{"formula": "orthorhombic SmNiGe", "sg": "#62", "xc": "r2SCAN", "bare conduction-electron plasma energy Ep [eV]": 3.22, "minimum principal-axis bare plasma energy ħω_p,min [eV]": 2.89, "energy of the lowest plasmon mode [eV]": 15.33, "fraction of incident sunlight absorbed by an opaque specimen [%]": 51, "fraction of daylight transmitted by a 10-nm-thick film [%]": 33, "width of the photon-energy range with hyperbolic dispersion [eV]": 0.00}
{"formula": "tetragonal PdCu2Zn4", "sg": "#139", "xc": "r2SCAN", "density of states at the Fermi level [per eV per atom]": 0.30}
{"formula": "tetragonal ZnAlBS4", "sg": "#82", "case": "conduction electrons", "xc": "r2SCAN+SOC", "absolute Seebeck coefficient S(T = 300 K) at doping level N = 1e+18 cm⁻³ [μV K⁻¹]": -416, "absolute Seebeck coefficient S(T = 300 K) at doping level N = 1e+19 cm⁻³ [μV K⁻¹]": -228, "absolute Seebeck coefficient S(T = 300 K) at doping level N = 1e+20 cm⁻³ [μV K⁻¹]": -115, "absolute Seebeck coefficient S(T = 300 K) at doping level N = 1e+21 cm⁻³ [μV K⁻¹]": -45}
{"formula": "BiAlIrO6", "sg": "P-31c", "xc": "HSE06", "calculated minimum direct band gap [eV]": 0.69}
{"formula": "triclinic CrTi(PO4)2", "sg": "#1", "xc": "r2SCAN+U", "C24 [GPa]": -8.4, "C25 [GPa]": 8.5, "C26 [GPa]": 16.1, "C34 [GPa]": -10.6, "C35 [GPa]": 17.0, "C36 [GPa]": 5.5}
{"formula": "tetragonal HfPd14Al", "sg": "#123", "xc": "r2SCAN", "hafnium electric field gradient (Vzz) [×10²¹ V/m²]": -3.68, "quadrupole asymmetry parameter for hafnium": 0.00, "Hf NQCC (absolute value) [MHz]": 299, "highest ν_NQR(Hf) [MHz]": 64.2, "aluminum electric field gradient (Vzz) [×10²¹ V/m²]": -0.47, "quadrupole asymmetry parameter for aluminum": 0.00}
{"formula": "cubic CaMnCr4Se8", "sg": "#216", "case": "under uniaxial strain of -0.5% in the [111] direction", "xc": "r2SCAN+rVV10", "max. atomic spin moment ms [μ_B]": 4.467}
{"formula": "monoclinic Ga2Ti2Sn2O9", "sg": "#4", "xc": "r2SCAN", "formation energy per atom [eV per atom]": -2.35}
{"formula": "orthorhombic MgZn2S3", "sg": "#44", "case": "point defect S_Zn", "xc": "r2SCAN with HSE06 band edges", "0–0 transition energy for hole capture starting from charge state -1 [eV]": 1.97, "dFC (hole capture, initial charge state -1) [eV]": 0.78, "avg. phonon energy (h⁺ capture at q = -1) [meV]": 20, "lower limit of the Huang-Rhys parameter for hole capture at q = -1": 39.3, "classical barrier for nonradiative hole capture in charge state -1 [eV]": 0.46, "emission peak energy for radiative hole capture in charge state -1 [eV]": 1.19}
{"formula": "LaNbO4", "sg": "I41/a", "case": "Al substituting for Nb, 1 in 8", "xc": "r2SCAN", "substitutional energy [eV]": 5.57}
{"formula": "Na2ZnGeO4", "sg": "Pc", "xc": "DD-r2SCANH with spin-orbit coupling", "calculated energy gap [eV]": 6.53}
{"formula": "monoclinic NpSe2Br2", "sg": "#12", "xc": "r2SCAN+rVV10 shifted to the HSE06 gap", "calculated E_onset − Eg [eV]": 0.04, "direct absorption onset at α = 10 μm⁻¹ [eV]": 1.68, "α at 589 nm (direct transitions only) [per μm]": 8.0, "ideal solar conversion efficiency of a 0.5 micron thick PV cell without phonon-assisted absorption [%]": 30.1}
{"formula": "triclinic C16H12Ag2N8", "sg": "#2", "xc": "r2SCAN and r2SCAN+rVV10", "highest infrared-active longitudinal optical mode frequency [cm^-1]": 3119}
{"formula": "rhombohedral PdNiBr6", "sg": "#148", "xc": "PBEsol", "remark": "not the ground state; doubtful; without LO-TO splitting", "maximum zone-center phonon frequency (no LO-TO splitting) [cm^-1]": 220}
{"formula": "cubic GaSb(100)/tetragonal PdSe(001) interface", "xc": "r2SCAN+rVV10", "work of interfacial separation [J/m2]": 1.68, "shortest interatomic distance across the interface [angstrom]": 2.40, "interfacial dipole shift [eV]": -0.90}
{"formula": "tetragonal aluminium monoxycarbide (Al2CO)", "sg": "#122", "xc": "r2SCAN", "vibrational free energy F_vib at T = 50 K [meV atom⁻¹]": 88, "vibrational free energy F_vib at T = 100 K [meV atom⁻¹]": 88, "vibrational free energy F_vib at T = 200 K [meV atom⁻¹]": 84, "vibrational free energy F_vib at T = 298 K [meV atom⁻¹]": 74, "vibrational free energy F_vib at T = 600 K [meV atom⁻¹]": 13, "vibrational free energy F_vib at T = 1000 K [meV atom⁻¹]": -122}
{"formula": "trigonal Al6P2AsSb3", "sg": "#156", "xc": "LDA", "volume per atom [Å^3/atom]": 24.4}
{"formula": "Mn3Fe2V(PO4)6", "sg": "P1", "xc": "r2SCAN+U", "formation energy per atom [eV per atom]": -2.27}
{"formula": "trigonal NiPd2Sb6", "sg": "#162", "xc": "r2SCAN", "reflectivity (450 nm) [%]": 63, "reflectivity (550 nm) [%]": 64, "reflectivity (633 nm) [%]": 66, "reflectivity (650 nm) [%]": 66}
{"formula": "monoclinic HfMoSn2Se8", "sg": "#12", "xc": "PBEsol", "remark": "not the ground state", "DOS near EF (about ±0.4 eV) [states/eV per atom]": 0.503, "max. atomic spin moment ms [μ_B]": 0.000}
{"formula": "Ca2PdPt4Si3", "sg": "P-4m2", "xc": "r2SCAN", "Pd NQCC (absolute value) [MHz]": 49.5, "highest ν_NQR(Pd) [MHz]": 14.8}
{"formula": "tetragonal ordered ZnS0.25Te0.75", "sg": "#121", "case": "point defect Cl_S, 1 in every 4 substituted", "xc": "HSE06", "calculated maximum gap around the Fermi energy [eV]": 2.076, "calculated E_LUMO − E_HOMO [eV]": 0.000}
{"formula": "orthorhombic SnSiP3", "sg": "#62", "case": "conduction electrons", "xc": "r2SCAN+SOC", "remark": "The undoped crystal's own electrons and holes change the coefficient by 10 μV/K or more up to 10²¹ per cm³ at 300 K, up to 10²¹ at 600 K and up to 10²¹ at 900 K, and the second set's often at heavier doping and lower temperature too. Those values hang on the overlap, and on giving electrons and holes the same relaxation time. r2SCAN can close a real gap. HSE06 gives these bands no gap", "absolute Seebeck coefficient S(T = 300 K) at doping level N = 1e+18 cm⁻³ [μV K⁻¹]": -1, "absolute Seebeck coefficient S(T = 300 K) at doping level N = 1e+19 cm⁻³ [μV K⁻¹]": -1, "absolute Seebeck coefficient S(T = 300 K) at doping level N = 1e+20 cm⁻³ [μV K⁻¹]": -1, "absolute Seebeck coefficient S(T = 300 K) at doping level N = 1e+21 cm⁻³ [μV K⁻¹]": -1}
{"formula": "trigonal La2STeH2", "sg": "#164", "case": "under uniaxial strain of +2% in the [1-100] direction", "xc": "HSE06", "volume per atom [Å^3/atom]": 20.4}
{"formula": "trigonal HgScNpO6", "sg": "#149", "xc": "r2SCAN shifted to the HSE06 gap+SOC", "index of refraction at 589 nm for light polarized perpendicular to the c-axis": 2.49, "real part of the refractive index for E ∥ c at 589 nm": 2.26}
{"formula": "trigonal niobium hemicarbide (Nb2C)", "sg": "#164", "case": "applied [1-100]–[11-20] shear of +3.6%", "xc": "PET-OMat-S (machine-learned potential)", "E_strain [meV atom⁻¹]": 7.601, "τ [GPa]": 4.643}
{"formula": "Ba3Sc2TaO9", "sg": "P-3m1", "xc": "r2SCAN", "logarithmic volume derivative of the magnetic moment": 0.45, "modulus of hydrostatic compression [GPa]": 148}
{"formula": "ScAlO3", "sg": "R3c", "xc": "r2SCAN", "bulk modulus B [GPa]": 195, "measured": "ScAlO3 (GdFeO3-type perovskite, Pnma): bulk modulus 218 GPa (isothermal, from high-pressure compression)"}
{"formula": "orthorhombic BaSr5Zn6", "sg": "#65", "xc": "r2SCAN", "colour parameter L*": 83, "CIE 1976 a* coordinate": -1, "CIELAB yellow-blue coordinate b*": 0.00, "C*": 1}
{"formula": "hexagonal Ba3Fe2IrO9", "sg": "#186", "xc": "r2SCAN+U", "bulk modulus B [GPa]": 126}
{"formula": "YV2Fe10", "sg": "Immm", "xc": "r2SCAN+SOC", "m_orb(V) for M ∥ c [μ_B]": -0.033, "V orbital moment for magnetization along the a axis [μ_B]": -0.029}
{"formula": "La2Y3Si4", "sg": "P21/c", "xc": "r2SCAN", "average QTAIM charge of La [e]": 1.33, "average QTAIM charge of Y [e]": 1.53, "average QTAIM charge of Si [e]": -1.81}